First-principles data

Compound  Space group  Case  Theory  Result
Li2Tl2STe3  C2, monoclinic  -  LDA  calculated direct gap E_g,dir 0.560 eV
Nb2RuMo  P4/mmm, tetragonal  -  LDA  volume 15.5 Å^3/atom
InIrSe3  R-3, rhombohedral  conduction electrons  HSE06 + SOC  thermoelectric power at 600 K and a carrier density of 1e+18 cm⁻³ -350 μV K⁻¹; thermoelectric power at 600 K and a carrier density of 1e+19 cm⁻³ -173 μV K⁻¹; thermoelectric power at 600 K and a carrier density of 1e+20 cm⁻³ -89 μV K⁻¹
CaRhCuSi2  I-4m2, tetragonal  -  r²SCAN  principal EFG component V_zz at the Cu site 1.77 ×10²¹ V/m²; asymmetry parameter of the electric field gradient at Cu 0.00; abs(C_Q) for Cu 9.44 MHz; frequency of the uppermost Cu NQR line 4.72 MHz; principal EFG component V_zz at the Si site -1.80 ×10²¹ V/m²; asymmetry parameter of the electric field gradient at Si 0.45
Ba3Bi2(PO4)4  C2/c, monoclinic  F(O), site 8f at 0.07 0.09 0.05  r2SCAN with HSE06 band edges  (1+/0) donor level above the valence band 3.90 eV; (1+/0) donor level below the conduction band 1.64 eV
Sr2CuAu6Al  C2/m  -  r²SCAN  stiffness matrix element C44 29.8 GPa; stiffness matrix element C55 29.0 GPa; stiffness matrix element C66 31.4 GPa; stiffness matrix element C15 3.1 GPa; stiffness matrix element C25 -13.5 GPa; stiffness matrix element C35 1.4 GPa
MoN(10-10) surface  P63/mmc, hexagonal  N-terminated, with 2 Mo beneath  r²SCAN  azimuthally averaged tensile surface stress 2.1 N/m
Ca2OTe  I-42d  -  TM  volume 24.0 Å^3/atom
Fe2Co5  C2/m, monoclinic  -  r²SCAN  volume dependence of the magnetic moment, ∂ln m/∂ln V 0.43; inverse volume compressibility 198 GPa
Y6C2Se3S  C2/m, monoclinic  -  r²SCAN  Bader volume averaged over Y sites 15.0 Å³; Bader volume averaged over C sites 22.0 Å³; Bader volume averaged over Se sites 30.5 Å³; Bader volume averaged over S sites 26.4 Å³
orpiment (As2S3)  -  -  r2SCAN+rVV10  stiffness matrix element C11 25.8 GPa; stiffness matrix element C12 3.3 GPa; stiffness matrix element C13 23.0 GPa; stiffness matrix element C22 28.6 GPa; stiffness matrix element C23 12.0 GPa; stiffness matrix element C33 107 GPa
ScNpMoO6  P42nm, tetragonal  -  r2SCAN+U  magnetic moment on the neptunium atom 1.42 μ_B; magnetic moment on the molybdenum atom 1.61 μ_B